* Gd$_2$WO$_6$ (No. 15): DFT-HSE06 computed band-gap energy 4.11 eV
* SrEuBi$_4$ (No. 38): r2SCAN+rVV10 density of states at the Fermi level with spin-orbit coupling 0.42 per eV per atom
* cubic AgNNi3 (Pm-3m, cubic): DFT-r2SCAN net spin moment 0.25 μB per atom
* ordered Cd$_{0.375}$Hg$_{0.25}$Zn$_{0.375}$S (No. 156), -3% biaxial strain in the (0001) plane, other dimensions held: Stillinger-Weber (force field) (remark: without LO-TO splitting) highest optical phonon frequency at Γ 475 cm-1
* TaNbCo4 (F-43m): DFT-r2SCAN volume-normalized absorption cross section of a small nanosphere in water (400–700 nm) 11 μm²/μm³, volume-normalized absorption cross section of a small nanosphere in water (700–1350 nm) 3.6 μm²/μm³
* ordered Sc$_{0.5}$Ga$_{0.25}$Al$_{0.25}$N (No. 123): PET-MAD-S 1.6 (machine-learned potential) wavenumber of the lowest-lying optical phonon at the Brillouin zone centre (negative if imaginary) 108.1 cm-1
* potassium tetrabromozincate (K$_2$ZnBr$_4$) (No. 4): r2SCAN+rVV10 energy above the convex hull 0.0 meV per atom, atomization energy per atom 2.95 eV/atom, crystallographic density D$_x$ 3.43 g/cm3
* YMnAlS4 (Imma): r2SCAN + SOC E$_{MAE}$ 0.030 meV per magnetic atom
* tetragonal AsCa4NSe (I4mm, tetragonal): r2SCAN + SOC intrinsic electrical conductivity in the a direction divided by the relaxation time at 600 K 2e-05 ×10¹⁸ per Ω m s, intrinsic electrical conductivity in the a direction divided by the relaxation time at 900 K 0.0024 ×10¹⁸ per Ω m s, c-axis electrical conductivity per relaxation time σ/τ of the undoped material at 600 K 7.6e-06 ×10¹⁸ per Ω m s, c-axis electrical conductivity per relaxation time σ/τ of the undoped material at 900 K 0.00087 ×10¹⁸ per Ω m s
* RbNiRhCl$_6$ (No. 149): r2SCAN+U+rVV10 energy above the convex hull 37 meV per atom, crystallographic density D$_x$ 3.19 g/cm3
* Bi$_2$Si$_3$O$_9$ (No. 176): DFT-r2SCAN elastic stiffness constant C$_{11}$ 139 GPa, elastic stiffness constant C$_{12}$ 19.0 GPa, elastic stiffness constant C$_{13}$ 33.4 GPa, elastic stiffness constant C$_{33}$ 83.6 GPa, elastic stiffness constant C$_{44}$ 43.1 GPa
* cubic VIr$_3$(100) deposited on cubic RbAu(100): r2SCAN+rVV10 with HSE06 band edges (remark: this method failed a lab check: a barrier's change between two metals on one substrate) E$_c$ − E$_F$ at the interface -0.22 eV, E$_F$ − E$_v$ at the interface 0.40 eV
* AgMnPdO$_4$ (No. 74): r2SCAN+U shifted to the HSE06 gap long-wavelength limit of the optical refractive index n$_∞$ 2.90, high-frequency dielectric constant ε$_∞$ 8.40, 589 nm refractive index 3.58, birefringence Δn at long wavelengths 0.227, optical anisotropy Δn (589 nm) 0.361, E$_{onset}$ (direct absorption, α = 1/μm) 1.91 eV
* AgZn2AlS4 (I-42m): ensemble Monte Carlo (on r2SCAN's valleys corrected by HSE06) (v$_{peak}$ − v$_d$(2E_peak))/v$_{peak}$ for electrons 32 %, maximum of the electron velocity–field curve 1.873 10⁷ cm/s, field E at which electron v$_d$ reaches 90% of v$_{max}$ 61 kV/cm, μ$_e$ along the field (Monte Carlo) 430 cm²/(V s), electric field at peak electron drift velocity 80 kV/cm, average energy per electron in an electric field of 100 kV/cm 0.550 eV
* CaAuSn (F-43m), (100) surface: DFT-r2SCAN surface energy 0.79 J/m^2
* Cd4SSeTe2 (P-42m), +2.25% shear strain between [001] and [100]: Stillinger-Weber (force field) wavenumber of the lowest-lying optical phonon at the Brillouin zone centre (negative if imaginary) 78.40 cm-1